We ran r²SCAN+U on MgNiTi2O6 in R3 and found that its total magnetic moment is 0.00 μB per formula unit. When CsRb2MnO4 in I-4 is calculated with mBJ (remark: another spin order may be lower), the net magnetic moment per formula unit is 2.0 μB.